Compound	Symmetry	Method	Formation energy from the elements [eV atom⁻¹]
BaScON	P4/nmm	r²SCAN+rVV10	-2.46
Ba2Pt4InSn	P-3m1	SevenNet-0 (machine-learned potential)	-0.73